compound & space group & theory & result \\
\hline
monoclinic C$_{8}$H$_{8}$Br$_{4}$ & P2$_{1}$/c, monoclinic & r²SCAN+D3(BJ) & conventional cell volume 524.7 Å³; number of formula units Z 2; volume per atom 13.12 Å³ \\
tetragonal Bi$_{4}$Cd$_{4}$Sc$_{3}$Zr & I$\bar{4}$2m, tetragonal & MACE-MPA-0 (machine-learned potential) & conventional cell volume 625.3 Å³; number of atoms in the cell 24; volume per atom 26.06 Å³ \\
Ti2ZnIn & P4/mmm & r²SCAN+rVV10 & conventional cell volume (4 atoms) 67.49 Å³ \\
cubic GaPt$_{2}$W & Fm$\bar{3}$m, cubic & DFT-PBEsol & conventional cell volume 245.3 Å³; number of formula units Z 4 \\
tetragonal As$_{2}$GaIn & I$\bar{4}$2d, tetragonal & DFT-r2SCAN & conventional cell volume 407.9 Å³; number of formula units Z 4 \\
spinel MgO$_{4}$Rh$_{2}$ & - & r²SCAN+U & conventional cell volume (56 atoms) 624.4 Å³ \\
AgAl(AsO4)F & C2/c & r²SCAN+rVV10 & conventional cell volume 363.2 Å³; number of formula units Z 4 \\
triclinic AuBr$_{7}$PbSn & P1, triclinic & DFT-r2SCAN & conventional cell volume 328.3 Å³; number of atoms in the cell 10; volume per atom 32.83 Å³ \\
IrSbP & P21/c & DFT-r2SCAN & conventional cell volume (Z = 4) 223.9 Å³ \\
tetragonal BrCl$_{14}$Sb$_{3}$ & I4/m, tetragonal & DFT-HSE06 & conventional cell volume (36 atoms) 1164 Å³; volume per atom 32.32 Å³ \\
cubic Ca$_{6}$O$_{8}$V & Fm$\bar{3}$m, cubic & DFT-r2SCAN & conventional cell volume (Z = 4) 828.6 Å³ \\
tetragonal Co$_{2}$PdPt & P4/mmm, tetragonal & DFT (LDA) & conventional cell volume 99.83 Å³; number of atoms in the cell 8 \\
HoPt3 & Pm-3m & optB86b-vdW & conventional cell volume (4 atoms) 67.84 Å³ \\
tetragonal SeSn$_{4}$Te$_{3}$ & P4/mmm, tetragonal & DFT-PBE & conventional cell volume 252.3 Å³; number of formula units Z 1 \\
monoclinic AlInNi$_{2}$O$_{5}$ & P2$_{1}$/m, monoclinic & r²SCAN+U & conventional cell volume (Z = 8) 764.6 Å³; volume per atom 10.62 Å³ \\
LuIn & Pm-3m & DFT-r2SCAN & conventional cell volume (Z = 1) 49.44 Å³; volume per atom 24.72 Å³ \\
orthorhombic CoPS & Pca2$_{1}$, orthorhombic & DFT-r2SCAN & conventional cell volume 157.8 Å³; number of atoms in the cell 12 \\
Sc16RhGa6Al9 & Fm-3m & DFT-r2SCAN & conventional cell volume 2406 Å³; number of atoms in the cell 128 \\
tetragonal LaNRh$_{2}$Si$_{2}$ & I4/mmm, tetragonal & DFT-PBEsol & conventional cell volume 187.4 Å³; number of formula units Z 2 \\
AuZn2Pb & P4/mmm & DFT-r2SCAN & conventional cell volume 79.33 Å³; number of formula units Z 1; volume per atom 19.83 Å³ \\
tetragonal CuY$_{2}$Zn & P4/mmm, tetragonal & rMS-RPBEl & conventional cell volume (Z = 1) 88.27 Å³ \\
ordered Al0.5Ga0.5OCl & Pmm2, orthorhombic & DFT (LDA) & conventional cell volume (6 atoms) 88.30 Å³; volume per atom 14.72 Å³ \\
rhombohedral Mn$_{3}$Na$_{2}$O$_{8}$V & R$\bar{3}$m, rhombohedral & DFT-PBEsol & conventional cell volume (hexagonal axes, 42 atoms) 449.2 Å³ \\
triclinic Br$_{2}$PtS$_{6}$ & P$\bar{1}$, triclinic & r²SCAN+rVV10 & conventional cell volume (9 atoms) 215.9 Å³; volume per atom 23.99 Å³ \\